{"compound": "Zr₆ReTe₂", "space_group": "P6̄2m", "method": "r2SCAN meta-GGA", "volume of the conventional unit cell (9 atoms) [Å³]": 196.9, "volume per atom [Å³]": 21.88}
{"compound": "K₂NaLiZn₂Se₄", "space_group": "C222", "method": "vdW-DF2", "unit cell volume [Å³]": 533.0, "number of formula units Z": 2}
{"compound": "La₂Ni₉Sb", "space_group": "Cmmm", "method": "r2SCAN meta-GGA", "unit cell volume (Z = 2) [Å³]": 356.2}
{"compound": "AlNbO₄", "space_group": "Pnc2", "method": "DFT (PBE)", "unit cell volume (Z = 2) [Å³]": 124.4, "volume per atom [Å³]": 10.37}
{"compound": "Li₇Mn₄RhO₁₂", "space_group": "C2", "method": "r2SCAN meta-GGA", "unit cell volume (Z = 2) [Å³]": 415.5}
{"compound": "ordered AlNb₂Mo₀.₅W₂.₅", "space_group": "Cm", "method": "DFT (PBEsol)", "unit cell volume [Å³]": 385.3, "number of atoms in the cell": 24, "volume per atom [Å³]": 16.05}
{"compound": "Rb₂KAsF₆", "space_group": "Fm3̄m", "method": "PET-OMat-S (machine-learned potential)", "conventional cell volume [Å³]": 790.4, "number of formula units Z": 4, "volume per atom [Å³]": 19.76}
{"compound": "ordered LaCu₂Ga₁.₅Al₀.₅", "space_group": "P4̄m2", "method": "r2SCAN meta-GGA", "conventional cell volume [Å³]": 183.8, "number of atoms in the cell": 10}
{"compound": "ordered BeIn₂Si₀.₅Ge₀.₅N₄", "space_group": "Amm2", "method": "SevenNet-0 (machine-learned potential)", "unit cell volume (32 atoms) [Å³]": 393.7, "volume per atom [Å³]": 12.30}
{"compound": "hexagonal FeSe", "space_group": "P6₃/mmc", "method": "DFT (PBE)", "remark": "doubtful", "unit cell volume [Å³]": 64.08, "number of formula units Z": 2}
{"compound": "K₂ReICl₅", "space_group": "I4mm", "method": "SevenNet-0 (machine-learned potential)", "unit cell volume (Z = 2) [Å³]": 570.0}
{"compound": "TiO2", "space_group": "P21/c", "method": "r2SCAN meta-GGA", "unit cell volume (18 atoms) [Å³]": 185.0}
{"compound": "AlSe", "space_group": "P6̄2c", "method": "r2SCAN+rVV10", "unit cell volume [Å³]": 1442, "number of atoms in the cell": 56}
{"compound": "BaAgPb₆", "space_group": "P4/mmm", "method": "DFT (PBEsol)", "cell volume (Z = 1) [Å³]": 259.8, "volume per atom [Å³]": 32.47}
{"compound": "In₅AsSb₄", "space_group": "P4/mmm", "method": "DFT-LDA", "cell volume V [Å³]": 244.4, "number of formula units Z": 1}
{"compound": "LaIr₃Rh₂", "space_group": "P6/mmm", "method": "r2SCAN meta-GGA", "cell volume (6 atoms) [Å³]": 105.2, "volume per atom [Å³]": 17.53}
{"compound": "Sn₃Ge₃Pb₂", "space_group": "R3m", "method": "PET-OMAD-S (machine-learned potential)", "cell volume V (hexagonal axes) [Å³]": 759.6, "number of formula units Z": 3}
{"compound": "rhombohedral Al₄C₃", "method": "PET-OMAD-S (machine-learned potential)", "unit cell volume (hexagonal axes) [Å³]": 241.2, "number of formula units Z": 3}
{"compound": "BaPd₂InGa", "space_group": "P4/nmm", "method": "r2SCAN meta-GGA", "cell volume [Å³]": 227.4, "number of formula units Z": 2, "volume per atom [Å³]": 22.74}
{"compound": "LaMgZn2Al2", "space_group": "P-3m1", "method": "GAM", "remark": "doubtful: it relaxed to a cell whose proportions differ from the given one's by over 8%", "volume of the unit cell [Å³]": 120.4, "number of formula units Z": 1}
{"compound": "TaNbO₅", "space_group": "P4/nmm", "method": "HSE06 hybrid DFT", "unit cell volume [Å³]": 197.7, "number of formula units Z": 2, "volume per atom [Å³]": 14.12}
{"compound": "Nb₃Rh", "space_group": "Fm3̄m", "method": "HSEsol", "unit cell volume (Z = 4) [Å³]": 258.3}
{"compound": "Ta₈Sn", "space_group": "R3̄", "method": "r2SCAN meta-GGA", "volume of the unit cell (hexagonal axes) [Å³]": 496.8, "number of formula units Z": 3, "volume per atom [Å³]": 18.40}
{"compound": "B1 InN", "method": "r2SCAN meta-GGA", "unit-cell volume (8 atoms) [Å³]": 101.0}
{"compound": "BaSr", "space_group": "P3̄m1", "method": "r2SCAN+SOC", "unit cell volume [Å³]": 245.2, "number of formula units Z": 2}
{"compound": "Ca₂MgTl₄Al₂", "space_group": "P1̄", "method": "PET-OMAD-S (machine-learned potential)", "cell volume [Å³]": 221.3, "number of atoms in the cell": 9}
{"compound": "Ga₃BP₄", "space_group": "Amm2", "method": "GFN1-xTB (tight binding)", "unit cell volume (16 atoms) [Å³]": 318.4, "volume per atom [Å³]": 19.90}
{"compound": "AlNbMoO₇", "space_group": "C2/m", "method": "r2SCAN+rVV10", "cell volume V (Z = 4) [Å³]": 516.0}
{"compound": "TiMo₇", "space_group": "P4/mmm", "method": "PET-OMat-S (machine-learned potential)", "unit-cell volume [Å³]": 126.0, "number of formula units Z": 1}
{"compound": "tetradymite-type Sb₂SeTe₂", "method": "PBE+D3(BJ)", "volume of the conventional unit cell (hexagonal axes) [Å³]": 445.3, "number of formula units Z": 3}
{"compound": "TaMnSi₂", "space_group": "Immm", "method": "r2SCAN meta-GGA", "cell volume V (48 atoms) [Å³]": 637.9, "volume per atom [Å³]": 13.29}
{"compound": "SrCdSn", "space_group": "P63mc", "method": "rMS-RPBEl", "unit-cell volume (Z = 2) [Å³]": 179.7}